* In4GaP4Sb (#44): HSE06 unit cell volume 524.4 Å³, number of atoms in the cell 20, volume per atom 26.22 Å³
* RePt3O6 (Cmmm): r²SCAN+rVV10 unit cell volume 225.5 Å³, number of formula units Z 2